DFT results

At the r2SCAN level, HfPtGa5 in P4/mmm, #123 shows a hyperbolic bandwidth of 0.00 eV and an interband ε2 averaged over 800–2500 nm of 39. According to r2SCAN, Na2MgSiO4 in Pc, #7 (remark: signs depend on the cell's orientation) has a piezoelectric coefficient e11 of -0.82 C/m², a piezoelectric coefficient e12 of 0.34 C/m², a piezoelectric coefficient e13 of 0.48 C/m², a piezoelectric coefficient e15 of 0.11 C/m², a piezoelectric coefficient e24 of -0.06 C/m² and a piezoelectric coefficient e26 of 0.31 C/m². According to HSE06, V3Si2O8 in Cmce, #64 has a computed band-gap energy of 1.77 eV. At the r2SCAN+U level, KCr(C2O4)2·2H2O in C2/m, #12 shows an elastic stiffness constant C11 of 34.0 GPa, an elastic stiffness constant C12 of 17.6 GPa, an elastic stiffness constant C13 of 14.4 GPa, an elastic stiffness constant C22 of 56.1 GPa, an elastic stiffness constant C23 of 11.8 GPa and an elastic stiffness constant C33 of 47.9 GPa. According to SCAN+rVV10, ZrSe2O6 in P-3m1, #164 (remark: doubtful) has an electron effective mass m* of 1.01 m₀. According to r2SCAN+U, LaCo3O6 in C2/m, #12 (at 300 K) has a κ-weighted median phonon group velocity for transport along the most conductive direction of 3.5 km/s and a median phonon lifetime (heat-carrying modes, κ_max direction) of 7.4 ps. According to r2SCAN+rVV10, the (100) surface of C8H16FeN4Na2O4S2 in P21/c, #14 (terminated by half a layer of Na, with 2 H beneath) has an energy of occupied surface states above the valence band maximum of 0.15 eV and a half the trace of the surface stress tensor (tensile positive) of 0.4 N/m. At the r2SCAN level, the In2AsP(110)/Sc interface shows an interface energy per unit area of -3.84 J/m². At the MS0 level, Na3HF2 in P-3m1, #164 shows an atomic volume of 12.5 A^3/atom. According to r2SCAN+rVV10 and r2SCAN, Te2SO7 in Pmn21, #31 has an elastic stiffness constant C44 of 27.5 GPa, an elastic stiffness constant C55 of 21.5 GPa and an elastic stiffness constant C66 of 29.4 GPa. At the r2SCAN+rVV10 level, RuPd5 in P-62m, #189 shows a N(E) within ~0.2 eV of EF of 1.801 states/eV per atom. At the r2SCAN with HSE06 band edges level, a Va_H center in klebelsbergite (Sb4O4(SO4)(OH)2) (site 4a at 0.14 -0.02 0.11) (remark: further charges may be stable) shows a zero-phonon energy for electron capture at a centre of charge +1 of 3.07 eV, a relaxation energy E_rel (electron capture, initial charge +1) of 2.06 eV, a mean phonon energy ħω for electron capture at q = +1 of 48 meV, a classical barrier for electron capture by multiphonon emission at a center of charge +1 of 0.13 eV, a vertical emission energy for radiative electron capture by the +1 state of 1.01 eV and a luminescence band width at 300 K for capture of an electron by the defect with charge +1 of 0.87 eV.